Computed values

compound	symmetry	system	theory	remark	barrier to splitting adsorbed H2 in r2SCAN [eV]	transition-state energy for splitting H2 in r2SCAN [eV]	energy of H2's fragments side by side in r2SCAN [eV]
Ag2Pd3S	P4132	(211) slab	r2SCAN	on (211), nearest to Pd	0.19	-0.47	-0.94